Calculations on holes in the valence band of monoclinic BaF₄ (P2₁/m) with r2SCAN + SOC yield a Seebeck coefficient at room temperature and a carrier concentration of 1e+18 cm⁻³ of 777 μV/K, a Seebeck coefficient at room temperature and a carrier concentration of 1e+19 cm⁻³ of 578 μV/K, a Seebeck coefficient at room temperature and a carrier concentration of 1e+20 cm⁻³ of 380 μV/K and a Seebeck coefficient at room temperature and a carrier concentration of 1e+21 cm⁻³ of 184 μV/K. With r2SCAN+rVV10, we obtain for the TiAl-terminated Ti₃AlN(001) (antiperovskite type)/Pd(111) interface an interfacial distance of 1.96 Å. Calculations on holes in the valence band of rhombohedral PtCaF₆ (R3̄) with r2SCAN + SOC (remark: The holes are so heavy that they may hop rather than move in bands, which the calculation assumes) yield a Seebeck coefficient at 900 K and a carrier concentration of 1e+18 cm⁻³ of 851 μV/K, a Seebeck coefficient at 900 K and a carrier concentration of 1e+19 cm⁻³ of 652 μV/K, a Seebeck coefficient at 900 K and a carrier concentration of 1e+20 cm⁻³ of 454 μV/K and a Seebeck coefficient at 900 K and a carrier concentration of 1e+21 cm⁻³ of 252 μV/K. With DFT-r2SCAN, we obtain for trigonal Zn₃CdCa₂Se₆ (P3m1) a calculated minimum direct energy gap of 1.737 eV.